Ba2Au6Tl5Pb (space group Pm) by PET-MAD-S 1.6 (machine-learned potential) → formation energy from the elements -0.4 eV/atom